With r2SCAN, we obtain for ZnLaO₂ (space group C2/m, no. 12) a cell volume V of 1092 Å³, a number of atoms in the cell of 64 and a volume per atom of 17.07 Å³. Calculations on Rh2HfGa (space group I4/mmm) with r2SCAN yield a cell volume V of 122.2 Å³, a number of formula units Z of 2 and a volume per atom of 15.28 Å³. With r2SCAN, we obtain for CuLi₄NCl₂ (space group Immm, no. 71) a cell volume V (16 atoms) of 249.1 Å³. Calculations on W₄S₇Te (space group Cm, no. 8) with PET-MAD-S 1.6+D3(BJ) (machine-learned potential) yield a cell volume V (24 atoms) of 457.5 Å³. With PW91, we obtain for MoTaC₂ (space group P4/mmm, no. 123) a cell volume V of 43.32 Å³ and a number of atoms in the cell of 4. Calculations on PbRhY (space group P4/nmm, no. 129) with PBEsol yield a cell volume V (6 atoms) of 135.1 Å³. With r2SCAN, we obtain for Sc₂BiO₂ (space group I4/mmm, no. 139) a cell volume V (Z = 2) of 171.2 Å³. Calculations on Cu₂Hf (space group P6/mmm, no. 191) with optB86b-vdW yield a cell volume V of 44.45 Å³ and a number of atoms in the cell of 3. Calculations on YHf3N4 (space group R-3m) with PBEsol yield a cell volume V (hexagonal axes, 24 atoms) of 287.8 Å³. Calculations on CaIrO3 (space group Cmcm) with MACE-MPA-0 (machine-learned potential) yield a cell volume V of 232.3 Å³, a number of atoms in the cell of 20 and a volume per atom of 11.61 Å³. With revPBE, we obtain for C15 Al₂Sc (space group Fd3̄m, no. 227) a cell volume V (Z = 8) of 444.7 Å³. Calculations on HfBa₆O₈ (space group Fm3̄m, no. 225) with LDA yield a cell volume V (Z = 4) of 1189 Å³. With r2SCAN, we obtain for Hg₂Pb₃Se₅ (space group R3m, no. 160) a cell volume V (hexagonal axes, 30 atoms) of 1055 Å³ and a volume per atom of 35.15 Å³. With r2SCAN, we obtain for Ba₂NaKBr₆ (space group R3, no. 146) a cell volume V (hexagonal axes, 30 atoms) of 1185 Å³. With vdW-DF2, we obtain for BeCd3Te4 (space group Amm2) a cell volume V of 563.4 Å³ and a number of formula units Z of 2. Calculations on α-divanadium pentoxide with PBEsol yield a cell volume V (Z = 2) of 177.9 Å³.